DFT results

monoclinic InGa$_{2}$BAs$_{4}$ (Cm) by r2SCAN+D3(BJ)-ATM+SOC => ΔH$_{f}$ -0.18 eV atom⁻¹
hexagonal SrAu$_{5}$ (P6/mmm) by SCAN => ΔH$_{f}$ -0.54 eV atom⁻¹
orthorhombic YMoC$_{2}$ (Pnma) by r2SCAN => ΔH$_{f}$ -0.36 eV atom⁻¹
triclinic SrIn(BF$_{4}$)F$_{2}$ (P1) by r2SCAN+rVV10 => ΔH$_{f}$ -3.17 eV atom⁻¹
Mn2WSi (P4/mmm) by r2SCAN => ΔH$_{f}$ -0.07 eV atom⁻¹
tetragonal SrScSn (P4/nmm) by vdW-DF-cx => ΔH$_{f}$ -0.62 eV atom⁻¹
Na2Si9P2 (P-4m2) by r2SCAN+rVV10 => ΔH$_{f}$ -0.12 eV atom⁻¹
rhombohedral Y$_{2}$Ni$_{5}$Zn$_{12}$ (R-3m) by r2SCAN => ΔH$_{f}$ -0.32 eV atom⁻¹
tetragonal CaUPd$_{6}$ (P4/mmm) by r2SCAN => ΔH$_{f}$ -0.66 eV atom⁻¹
monoclinic Pr$_{2}$Cd$_{3}$Sb$_{4}$ (Pm), spin-restricted by r2SCAN+rVV10 => ΔH$_{f}$ -0.63 eV atom⁻¹
monoclinic KZr$_{2}$F$_{8}$ (C2/m) by r2SCAN => ΔH$_{f}$ -3.80 eV atom⁻¹
tetragonal Ti$_{2}$NiLi$_{5}$ (I4/mmm) by r2SCAN+rVV10 => ΔH$_{f}$ 0.33 eV atom⁻¹